First-principles data

| Compound | Symmetry | Theory | Result |
|---|---|---|---|
| molybdenum aluminum phosphide MoAlP | I4mm | r2SCAN meta-GGA | N(EF) 0.082 per eV per atom |
| Ag/GaP(110) Schottky contact | - | r2SCAN meta-GGA | specific interfacial energy 1.00 J/m² |